First-principles data

Within r2SCAN meta-GGA, orthorhombic Al2HfZr5 in Pbam is found to have a G of 61.2 GPa, a tensile modulus of 153 GPa, a negative ratio of transverse to axial strain of 0.25, a density ρ of 6.86 g/cc, an incompressibility K of 104 GPa and a universal anisotropic index of 0.61.
Within r2SCAN+rVV10 with HSE06 band edges, an In_{Cd} center in orthorhombic CdHgS2 in Pmn2_1 is found to have a (1+/0) CTL above the VBM of 1.23 eV and a (1+/0) CTL below the CBM of 0.01 eV.
Within r2SCAN meta-GGA, tetragonal As2HfTi3 in I4mm is found to have a volume of 16.6 Å3/atom.
Within HSE06+BSE, cubic H6IrRbSr in F-43m is found to have a lowest bright exciton energy of 3.627 eV and a refractive index at λ = 589 nm from the Bethe–Salpeter equation of 2.074.